Calculated properties

HSE06 predicts that TaGeSi (Fdd2) has a conventional cell volume (Z = 8) of 369.1 Å³.
PBEsol gives ordered Ge0.125Si0.875 (Cm) a conventional cell volume of 325.2 Å³ and a number of atoms in the cell of 16.
PBEsol gives strontium (Im-3m) a conventional cell volume (2 atoms) of 102.5 Å³.
r²SCAN+rVV10 gives Rh2SiTe2 (C2/m) a conventional cell volume of 404.0 Å³ and a number of formula units Z of 4.
r²SCANh gives CsCaSb (P4/nmm) a conventional cell volume (Z = 2) of 261.7 Å³ and a volume per atom of 43.61 Å³.
r²SCAN+rVV10 predicts that Rb3Sc8S12 (P-3m1) has a conventional cell volume of 515.7 Å³ and a number of formula units Z of 1.
r2SCAN gives Rb3MgCd2F9 (P-3m1) a conventional cell volume (Z = 1) of 236.0 Å³ and a volume per atom of 15.73 Å³.
r²SCAN+rVV10 gives BaNiN (P4_2/mmc) a conventional cell volume of 109.9 Å³ and a number of atoms in the cell of 6.
r2SCAN gives CoNi8In7 (Cm) a conventional cell volume (Z = 2) of 508.8 Å³.
r2SCAN gives Na2LiAlH6 (Fm-3m) a conventional cell volume of 387.6 Å³, a number of atoms in the cell of 40 and a volume per atom of 9.690 Å³.
vdW-DF2 gives K2TaBr4I2 (I4/mmm) a conventional cell volume (Z = 2) of 663.0 Å³ and a volume per atom of 36.83 Å³.
AM05 gives BaCu2Bi2 (P4/nmm) a conventional cell volume (10 atoms) of 248.1 Å³.
MACE-MPA-0 (machine-learned potential) predicts that Sr2MgN6C6O6 (R-3) has a conventional cell volume (hexagonal axes) of 694.5 Å³ and a number of atoms in the cell of 63.
PBEsol gives Nb2CoIrSi2 (P-4m2) a conventional cell volume of 189.2 Å³ and a number of atoms in the cell of 12.
LDA predicts that Bi2GaO4F (C2/m) has a conventional cell volume (Z = 2) of 203.3 Å³.
MACE-MPA-0 (machine-learned potential) gives SrAu2Al2 (I4/mmm) a conventional cell volume (10 atoms) of 219.4 Å³.